DFT results

Mg₂TiSnO₆ (magnesium titanium tin oxide) [R3] by r2SCAN meta-GGA => constant-volume heat capacity (Cv, 50 K) 12 J/(mol K), constant-volume heat capacity (Cv, 100 K) 55 J/(mol K), constant-volume heat capacity (Cv, 200 K) 139 J/(mol K), constant-volume heat capacity (Cv, 298 K) 184 J/(mol K), constant-volume heat capacity (Cv, 600 K) 230 J/(mol K), constant-volume heat capacity (Cv, 1000 K) 242 J/(mol K)
glassy Cu-Mo (42 at.% Mo, balance Cu) by r2SCAN meta-GGA (remark: a learned potential made the glass; the alloy has partly unmixed; some cells are partly ordered) => S_vib at T = 300 K 4.09 k_B per atom, phonon zero-point energy 30.7 meV per atom
intermetallic Ni₂AuIn [P4/mmm] by PBEsol+DMFT => linear specific heat coefficient γ 3.492 mJ/(mol K²)
intermetallic Mg₃Cu₄Ga₄ [Immm] by r2SCAN meta-GGA => ΔE_hull 97 meV per atom, atomisation energy per atom 3.03 eV per atom, electronic density of states at the Fermi level N(EF) 0.28 per eV per atom, Sommerfeld constant without mass enhancement 7.3 mJ/(mol K²), D_calc 5.71 g/cm³
YAgTe₂ (yttrium silver telluride) [P3m1] by r²SCAN+rVV10 => S_vib(50 K) 37.6 J/(mol K), S_vib(100 K) 85.2 J/(mol K), S_vib(200 K) 147.2 J/(mol K), S_vib(298 K) 185.6 J/(mol K), S_vib(600 K) 254.8 J/(mol K), S_vib(1000 K) 305.6 J/(mol K)
C-Si-N-O glass (26 at.% Si, 14 at.% N and 7 at.% O, balance C, 2.955 g/cm3) by r²SCAN+rVV10 (remark: a learned potential made the glass) => S_vib at T = 300 K 1.015 k_B per atom, phonon zero-point energy 131 meV per atom
intermetallic NbAu₃ [Pmmn] by PBEsol+DMFT => linear specific heat coefficient γ 3.780 mJ/(mol K²)
Cr₃Te₄ (chromium telluride) [R3̄], with the lattice vectors of Cr₃Se₄ by PBEsol+DMFT => linear specific heat coefficient γ 11.753 mJ/(mol K²)
Zr₆GaC₄ (zirconium gallium carbide) [Cmcm] by r²SCAN, quasi-harmonic to first order, at constant pressure, with the electrons' part, if any => heat capacity at constant pressure at 300 K (r2SCAN) 228 J/(mol K)
ordered In₀.₈Ga₀.₂ [P4/nbm] by r2SCAN meta-GGA => atomisation energy per atom 2.48 eV per atom, electronic density of states at the Fermi level N(EF) 0.49 per eV per atom, Sommerfeld constant without mass enhancement 1.16 mJ/(mol K²), D_calc 6.93 g/cm³
NaSmSe2 [R-3m] by r²SCAN+rVV10 => S_vib(50 K) 18.8 J/(mol K), S_vib(100 K) 58.4 J/(mol K), S_vib(200 K) 117.2 J/(mol K), S_vib(298 K) 155.2 J/(mol K), S_vib(600 K) 223.6 J/(mol K), S_vib(1000 K) 274.4 J/(mol K)
ordered ZnSe₀.₂₅S₀.₇₅ [P4̄3m] by r²SCAN+rVV10, harmonic => first phonon band gap edge ratio from r2SCAN (upper/lower, 1 when there is no gap) 1.04, zero-point energy EZP from r2SCAN phonons 37.3 meV per atom, DFT (r2SCAN) vibrational entropy at T = 298 K 61.4 J/(mol K)
Ti₄InGeC₂ [P6̄m2] by r2SCAN meta-GGA => ΔE_hull 9 meV per atom, atomisation energy per atom 5.87 eV per atom, electronic density of states at the Fermi level N(EF) 0.38 per eV per atom, Sommerfeld constant without mass enhancement 7.12 mJ/(mol K²), D_calc 5.91 g/cm³
intermetallic Co₅NiPt₄ [Pmmm] by r2SCAN meta-GGA => ΔE_hull 29 meV per atom, atomisation energy per atom 5.20 eV per atom, electronic density of states at the Fermi level N(EF) 0.65 per eV per atom, Sommerfeld constant without mass enhancement 15.3 mJ/(mol K²), D_calc 14.63 g/cm³, ΔHf (incl. SOC) -0.094 eV per atom
Ni₃AgN (nickel silver nitride) [Pm3̄m] by PBEsol+DMFT => linear specific heat coefficient γ 27.040 mJ/(mol K²)
Ag₈Cd₃Zn₁₂Ga₈SnS₃₂ [P1] by a learned potential, harmonic, at constant volume, without any electrons' part, on a structure that the potential relaxed and DFT didn't => harmonic heat capacity at 298 K by a learned potential 1446 J/(mol K)